YZr2Co2 (I4/mmm) by r²SCAN + SOC => magnetocrystalline anisotropy coefficient -0.018 MJ/m³, E_MCA -0.0055 meV per magnetic atom
PuAl2Si2 (Imma) by DFT-r2SCAN => real dielectric function ε1(633 nm) -0.65, ε2 at 633 nm 35
SrIrIn3Ga (Pmma) by DFT-r2SCAN => colour parameter L* 82, CIELAB a* -1, b* value 2, C* (CIELAB color) 2
β-tantalum oxynitride (P2_1/c) by DFT-r2SCAN => average frequency weighted by the Ta partial VDOS 185 cm-1, average frequency weighted by the O partial VDOS 471 cm-1, average frequency weighted by the N partial VDOS 600 cm-1
HfNbN2 (Pbcm) by DFT-PBEsol => Debye characteristic temperature from elastic data 588.9 K
LuInNb2O8 (Cm) by DFT-PBEsol => bulk modulus K 157 GPa
AgPN2 (I-42d) by r²SCAN shifted to the HSE06 gap => n(0) 2.25, optical permittivity ε_opt 5.07, index of refraction at 589 nm 2.30, birefringence in the long-wavelength limit 0.037, 589 nm birefringence 0.042, Abbe value 34
B4As3S4 (P-3) by r²SCAN+rVV10 => magnetic moment 0.00 μB/atom
ZnMoN2 (P6_3/mmc), electrons as charge carriers by HSE06 + SOC => (PF/τ)_max (300 K) 18 ×10¹⁰ W/(m K² s), (PF/τ)_max (600 K) 49 ×10¹⁰ W/(m K² s), (PF/τ)_max (900 K) 94 ×10¹⁰ W/(m K² s)
CaLaY2 (R-3m) by DFT-r2SCAN => Ca 3d contribution to N(EF) in states per eV per Ca atom 0.58, La 5d contribution to N(EF) in states per eV per La atom 1.02, La 4f contribution to N(EF) in states per eV per La atom 0.15, Y 4d contribution to N(EF) in states per eV per Y atom 1.38
chalcopyrite magnesium silicon phosphide (I-42d) by DFT (LDA) (remark: doubtful: it includes the strain energy of another functional's geometry) => ΔEf -0.43 eV/atom
Tl2AgBr2Cl2 (Pmm2) by DFT-HSE06 => maximum magnitude of the atomic-sphere moment μ(Ag) 0.33 Bohr magnetons, maximum magnitude of the atomic-sphere moment μ(Br) 0.14 Bohr magnetons, maximum magnitude of the atomic-sphere moment μ(Cl) 0.10 Bohr magnetons